Computed values

InGaSb2 in P3m1 was studied in LAK, where its unit-cell volume (4 atoms) equals 136.2 Å³.
Be1 Pb1 Sb2 in I-42d was studied in GGA-PBEsol, where its conventional cell volume equals 458.3 Å³ and its number of formula units Z equals 4.
Within r2SCAN+SOC, Co3 Cu1 Ta1 Ti1 in R3m is found to have a cell volume (hexagonal axes, Z = 3) of 222.4 Å³.
Within r²SCAN, Bi1 C1 In1 O1 Y6 in F-43m is found to have a volume of the unit cell of 910.1 Å³, a number of atoms in the cell of 40 and a volume per atom of 22.75 Å³.
Co2 Nb2 Ti1 W1 in I4mm was studied in r²SCAN, where its cell volume V (Z = 4) equals 353.3 Å³.
indium oxide in P6_3/mmc was studied in GGA-PBEsol, where its cell volume equals 134.6 Å³, its number of formula units Z equals 2 and its volume per atom equals 13.46 Å³.
Within r²SCAN, Li1 O1 Rb1 in P4/nmm is found to have a conventional cell volume (6 atoms) of 93.72 Å³.
Within r²SCAN, Mo1 N9 in Pm-3m is found to have a volume of the conventional unit cell (Z = 1) of 265.3 Å³ and a volume per atom of 26.53 Å³.
Within SCAN+rVV10, Pt6 Sc1 Zn1 in P4/mmm is found to have a unit cell volume of 117.3 Å³ and a number of atoms in the cell of 8.
Within r2SCAN+rVV10, Cl6 Hf1 Pb1 in C2/c is found to have a unit cell volume of 867.5 Å³ and a number of atoms in the cell of 32.
Ge1 P1 Sr1 Zn2 in I4mm was studied in r²SCAN, where its unit cell volume equals 208.2 Å³, its number of formula units Z equals 2 and its volume per atom equals 20.82 Å³.
Ca5 N2 S1 Se1 in Cm was studied in r²SCAN, where its volume of the conventional unit cell (Z = 2) equals 385.1 Å³.
Within r²SCAN, Al1 Ni1 Pt5 Ru1 in Pmm2 is found to have a volume of the conventional unit cell (8 atoms) of 114.9 Å³.
Within GGA-PBEsol, C4 V3 W1 in P4/mmm is found to have a unit cell volume of 73.47 Å³ and a number of formula units Z of 1.
Within r2SCAN+rVV10, Ag1 I3 O9 Pd1 in P-1 is found to have a volume of the conventional unit cell (Z = 2) of 420.8 Å³ and a volume per atom of 15.03 Å³.
aluminum phosphate in Pnma was studied in PET-OMat-S (machine-learned potential), where its unit cell volume (24 atoms) equals 246.0 Å³ and its volume per atom equals 10.25 Å³.